First-principles data

PBEsol+DMFT gives TaCoNi₂Al₄ (space group No. 123) an electronic heat capacity coefficient γ of 19.360 mJ/(mol K²).